| compound | space group | functional | result |
|---|---|---|---|
| Ba2AuP | #160 | r2SCAN+rVV10 | electron mass (in the ab plane) 0.43 m_e; electron mass (along c) 0.60 m_e |
| RbGaZrBr6 | P-31c | r2SCAN+rVV10 | electron mass (in the ab plane) 12 m_e; electron mass (along c) 18 m_e |
| stannite-type Cu2HgGeS4 | - | r²SCAN | electron mass (in the ab plane) 0.11 m_e; electron mass (along c) 0.095 m_e |
| Mg2CoWO6 | #14 | r2SCAN+U | electron mass (at 23° from the normal to the bc plane) 3.0 m_e; electron mass (along b) 3.4 m_e; electron mass (at 4° from [10−1]) 10 m_e |
| Mg2NiWO6 | #14 | r2SCAN+U | electron mass (at 28° from [101]) 2.7 m_e; electron mass (along b) 5.4 m_e; electron mass (at 9° from [10−1]) 7.6 m_e |
| Ca2YAgSe4 | P2/m | r2SCAN+rVV10 | electron mass (along b) 0.30 m_e; electron mass (along [101]) 0.34 m_e; electron mass (along [10−1]) 11 m_e |
| FrNiI3 | #194 | r2SCAN+U+rVV10 | electron mass (in the ab plane) 3.6 m_e; electron mass (along c) 9.6 m_e |
| CaMg2MoN4 | #31 | r²SCAN | electron mass (along a) 1.5 m_e; electron mass (along c) 1.9 m_e; electron mass (along b) 10 m_e |